Compound; Space group; Case; Theory; Valence band maximum below the vacuum level [eV]
RhBr3; C2/m; sheet, 2 layers; HISS; 7.7
(100)-oriented MgCd4S3Te2 surface; I-4m2; 4.3 Å film; PBEsol; 5.5
(100)-oriented Ba2ScInS5 surface; Cmc21; outermost layer Ba2ScInS5, subsurface Ba2ScInS5, from the bulk band edges; HSE06; 5.5
HfGeO4; I41/a; (110) surface, ending in O over O and HfGe, from the bulk band edges; r²SCAN; 7.9
(110)-oriented orthorhombic copper cadmium germanium selenide surface; -; 10.4 Å film; r2SCAN+rVV10; 5.0
(301)-oriented BiMg2VO6 surface; Pnma; outermost layer half a plane of O, subsurface half a plane of O and Mg, from the bulk band edges; HSE06; 7.2
BaTi2O5; C2/m; (100) surface, ending in O over Ba, from the bulk band edges; r²SCAN; 6.1
(010)-oriented Sr2YGaS5 surface; Cmc21; outermost layer S, subsurface S, from the bulk band edges; HSE06; 7.2
Cd2Sn2SbP3; C2; (001) surface, ending in half a plane of Sb over Cd, from the bulk band edges; HSE06; 4.8
barium trisulfide (BaS3); P21212; (001)-oriented surface, outermost layer S, subsurface S and BaS, from the bulk band edges; r2SCAN+rVV10; 5.7
(01-12)-oriented Na2BaMg(PO4)2 surface; P-3; outermost layer O, subsurface NaO, from the bulk band edges; r²SCAN; 7.0
(100)-oriented spinel zinc gallium oxide surface; -; -; PBEsol; 6.2